Computed values

- Hf3ZrCN3 (Pm-3m): PET-OMat-S (machine-learned potential) cell volume (8 atoms) 95.97 Å³
- MgLu2Ga (Fm-3m): PBEsol unit cell volume (16 atoms) 349.8 Å³
- Sc3Pb7 (Cmmm): HSE06 unit cell volume (Z = 2) 528.4 Å³
- β-thorium disilicide: optB88-vdW unit-cell volume 62.22 Å³, number of formula units Z 1
- tungsten trioxide (WO3) (Pm-3m): PBE volume of the conventional unit cell 55.86 Å³, number of formula units Z 1, volume per atom 13.96 Å³
- RbCN (Pmmn): r2SCAN+rVV10 volume of the unit cell (6 atoms) 152.8 Å³
- LaIrSi3 (I4mm): r2SCAN+SOC unit cell volume (10 atoms) 181.2 Å³
- ordered In0.6Al0.4P0.4Sb0.6 (R3m): r2SCAN volume of the unit cell (hexagonal axes, 30 atoms) 866.8 Å³, volume per atom 28.89 Å³